Computed values

compound	space group	theory	result
FeTe2Tl	I-4m2, no. 119	r2SCAN+rVV10	volume of the unit cell (Z = 2) 242.6 Å³
AlSb2Zr2	P21, no. 4	r2SCAN+rVV10	unit-cell volume 443.8 Å³; number of atoms in the cell 20; volume per atom 22.19 Å³
AgBHg2Se4	I-4, no. 82	AM05	conventional cell volume 380.4 Å³; number of formula units Z 2
Ir2Si3	Pmn21, no. 31	r²SCAN	volume of the unit cell (Z = 4) 295.6 Å³
MnAu7	I4/mmm	r2SCAN-L	volume of the unit cell (16 atoms) 284.3 Å³
C40 CrSi2	P6222	PET-OMAD-S+D3(BJ) (machine-learned potential)	conventional cell volume 101.1 Å³; number of atoms in the cell 9
Cu2PtSi	Imm2, no. 44	r²SCAN	cell volume V (Z = 2) 101.0 Å³; volume per atom 12.62 Å³
O5TaV	P21/m, no. 11	PBEsol	unit cell volume 179.6 Å³; number of formula units Z 2